| crystal | space group | method | result |
|---|---|---|---|
| ordered Ag₃Ga₀.₂₅Al₀.₇₅ | P4/mmm | r²SCAN | mean Bader charge (Ag) -0.27 e; mean Bader charge (Ga) 0.25 e; mean Bader charge (Al) 1.01 e |
| Ca2CeBr6 | C2/m | r2SCAN+rVV10 | mean Bader charge (Ca) 1.55 e; mean Bader charge (Ce) 1.56 e; mean Bader charge (Br) -0.78 e |
| Sn₃Ca₉O₂ | P3̄m1 | r²SCAN | mean Bader charge (Ca) 1.32 e; mean Bader charge (Sn) -2.58 e; mean Bader charge (O) -1.57 e |
| LaRh2Sn4 | Pnma | r²SCAN | mean Bader charge (La) 1.40 e; mean Bader charge (Rh) -1.03 e; mean Bader charge (Sn) 0.16 e |
| Cd₂TlCs₂F₇ | I4/mmm | r²SCAN | mean Bader charge (Cs) 0.91 e; mean Bader charge (Tl) 0.89 e; mean Bader charge (Cd) 1.48 e; mean Bader charge (F) -0.81 e |
| SnLaSb₂ | C222₁ | r2SCAN+rVV10 | mean Bader charge (La) 1.49 e; mean Bader charge (Sn) -0.01 e; mean Bader charge (Sb) -0.74 e |
| AlPt₂TiCa | I4̄m2 | r²SCAN | mean Bader charge (Ca) 1.44 e; mean Bader charge (Ti) 1.45 e; mean Bader charge (Pt) -2.35 e; mean Bader charge (Al) 1.82 e |
| Ni₈Co₄Fe | C2/m | r²SCAN | mean Bader charge (Fe) 0.43 e; mean Bader charge (Co) 0.14 e; mean Bader charge (Ni) -0.12 e |
| Ba3Ca2Ag2 | C2/m | r²SCAN | mean Bader charge (Ba) 0.83 e; mean Bader charge (Ca) 0.76 e; mean Bader charge (Ag) -2.00 e |
| Fr₂Se₂ | Immm | r2SCAN+rVV10 | mean Bader charge (Fr) 0.79 e; mean Bader charge (Se) -0.79 e |
| PtRhNi₂W | P2₁/m | r²SCAN | mean Bader charge (W) 1.07 e; mean Bader charge (Ni) -0.11 e; mean Bader charge (Rh) -0.21 e; mean Bader charge (Pt) -0.64 e |
| ZnNi₂La₅ | I4/mcm | r²SCAN | mean Bader charge (La) 0.88 e; mean Bader charge (Ni) -1.43 e; mean Bader charge (Zn) -1.51 e |